crystal; functional; ΔE_v (film relative to the substrate) [eV]; ΔE_c (film relative to the substrate) [eV]
tetragonal NiSi₃P₄(102) covered by cubic LiCl(100); r2SCAN+rVV10 with HSE06 band edges; -2.49; 4.49
P-3m1 CaMg2Sb2(0001) on Pnnm CaCl2(110); r2SCAN+rVV10 with HSE06 band edges; 4.91; -0.962
rhombohedral Ba₃V₂O₈(011̄2) covered by orthorhombic PtO₂(100); r2SCAN+rVV10 with HSE06 band edges; 1.26; -1.96
tetragonal Ba₄Sb₂O(001) covered by cubic Si(100); r2SCAN+rVV10 with HSE06 band edges; 0.377; 0.537